Computed values

Calculations on Hf2TiC3 (space group P-3m1, #164) with vdW-DF2 yield an E_form of -1.00 eV atom⁻¹.
With optB86b-vdW, we obtain for NbSeCl (space group P6_3mc, #186) an E_form of -1.21 eV atom⁻¹.
With GGA-PBE, we obtain for RbOH·H2O (space group Cmc2_1, #36) an E_form of -1.22 eV atom⁻¹. In the lab, RbOH(H2O) (phase not stated) shows a formation enthalpy of -177.8 kcal/mol (298 K).
Calculations on Co9P (space group Cmcm, #63) with r²SCAN yield an E_form of -0.04 eV atom⁻¹.
With r²SCAN+rVV10, we obtain for potassium amide (space group P2_1/m, #11) an E_form of -0.45 eV atom⁻¹. When it is measured, the formation enthalpy is -28.3 kcal/mol (298 K).
Calculations on beta-silicon carbide with PET-OMAD-S (machine-learned potential) yield an E_form of -0.27 eV atom⁻¹. When it is measured, the formation enthalpy is -62.7 kJ/mol (3C, 298 K).
With r²SCAN+rVV10, we obtain for orthorhombic zinc monoantimonide an E_form of -0.06 eV atom⁻¹. Experiment gives it a formation enthalpy of -3.6 kcal/mol (298 K).
With GGA-PBE, we obtain for Pr2Co2SiC (space group Immm, #71) an E_form of -0.43 eV atom⁻¹.
With r²SCAN, we obtain for BiBeHBO4(OH) (space group P1, #1) an E_form of -1.87 eV atom⁻¹.
Calculations on VAsH (space group P3m1, #156) with PBE+D2 (remark: doubtful: it includes the strain energy of another functional's geometry) yield an E_form of 0.03 eV atom⁻¹.
Calculations on Na2Sr2Hg (space group P4/nmm, #129) with r²SCAN yield an E_form of -0.25 eV atom⁻¹.
Calculations on Ta3Ru4Rh2B6 (space group P1) with r²SCAN yield an E_form of -0.57 eV atom⁻¹.
Calculations on Li3AsF6 (space group P1, #1) with r²SCAN yield an E_form of -2.77 eV atom⁻¹.
Calculations on antimony trifluoride (space group Ama2, #40) with r²SCAN+rVV10 yield an E_form of -2.51 eV atom⁻¹. In the lab, SbF3 (Ama2) shows a formation enthalpy of -915.5 kJ/mol, or -2.372 eV/atom (orthorhombic, 298 K).
With GGA-PBE, we obtain for hexagonal vanadium diboride an E_form of -0.74 eV atom⁻¹. Measurements on it find a formation enthalpy of -0.7044 eV/atom (hexagonal).
With r²SCAN, we obtain for LaTa2O5N (space group P4/mmm, #123) an E_form of -2.97 eV atom⁻¹.